First-principles data

According to r2SCAN, B2 IrAl [Pm-3m] (at 300 K) has a frequency below which phonons contribute 50% of κ<sub>L</sub> of 117 cm⁻¹ and a frequency below which phonons contribute 90% of κ<sub>L</sub> of 153 cm⁻¹. At the r2SCAN level, rhombohedral Sr<sub>3</sub>CdPtO<sub>6</sub> [#167] (600 K) shows a frequency below which phonons contribute 50% of κ<sub>L</sub> of 63 cm⁻¹ and a frequency below which phonons contribute 90% of κ<sub>L</sub> of 180 cm⁻¹.